DFT results

With r2SCAN+rVV10 with HSE06 band edges, we obtain for Ir(001) in contact with CaO(001) an electron barrier of 2.68 eV.

Calculations on TiSe<sub>2</sub>(0001) on top of Cs<sub>2</sub>TeCl<sub>6</sub>(111) with r2SCAN+rVV10 with HSE06 band edges (remark: this method failed a lab check: a barrier's change between two metals on one substrate) yield an electron barrier of 2.04 eV and a hole barrier of 1.14 eV.

Calculations on the TiGa<sub>3</sub>/c-BN(001) metal-semiconductor junction with r2SCAN with HSE06 band edges (remark: this method failed its lab check) yield an electron barrier of 3.46 eV and a hole barrier of 2.32 eV.

Calculations on ZrSiS(001) on top of Sc<sub>2</sub>Si<sub>2</sub>O<sub>7</sub>(110) with r2SCAN+rVV10 with HSE06 band edges (remark: this method failed a lab check: a barrier's change between two metals on one substrate) yield an electron barrier of 2.63 eV and a hole barrier of 3.76 eV.

Calculations on Ni(111) on BaF2(111) (fluorite structure) with r2SCAN+rVV10 with HSE06 band edges yield an electron barrier of 3.50 eV.

Calculations on Sn(100) on top of AlInN<sub>2</sub>(100) [wurtzite (11-20)] with r2SCAN+rVV10 with HSE06 band edges (remark: this method failed a lab check: a barrier's change between two metals on one substrate) yield an electron barrier of 0.45 eV and a hole barrier of 2.07 eV.

Calculations on Ti<sub>2</sub>AlN(0001) on top of Ca<sub>2</sub>ZnN<sub>2</sub>(001) with r2SCAN+rVV10 with HSE06 band edges (remark: this method failed a lab check: a barrier's change between two metals on one substrate) yield an electron barrier of 1.05 eV and a hole barrier of 0.54 eV.

Calculations on W(110) on BaWO4(001) (scheelite structure) with r2SCAN+rVV10 with HSE06 band edges yield an electron barrier of 1.66 eV.

Calculations on the SrVO<sub>3</sub>/Ge(100) metal-semiconductor junction with r2SCAN with HSE06 band edges (remark: this method failed its lab check) yield an electron barrier of 0.33 eV and a hole barrier of 0.33 eV.

Calculations on HoS(100) on top of K<sub>2</sub>UO<sub>4</sub>(001) with r2SCAN+rVV10 with HSE06 band edges (remark: this method failed a lab check: a barrier's change between two metals on one substrate; 4f levels left out) yield an electron barrier of 0.62 eV and a hole barrier of 2.67 eV.

With r2SCAN with HSE06 band edges, we obtain for the NbC/SiGe(100) metal-semiconductor junction (remark: this method failed a lab check: a barrier's change between two nitrides or other such compounds on Si or Ge) an electron barrier of 0.632 eV and a hole barrier of 0.402 eV.

With r2SCAN+rVV10 with HSE06 band edges, we obtain for Fm-3m Fe3Al(100) on R-3m LiCoO2(10-14) (remark: this method failed a lab check: a barrier's change between two metals on one substrate) an electron barrier of 1.79 eV and a hole barrier of 2.46 eV.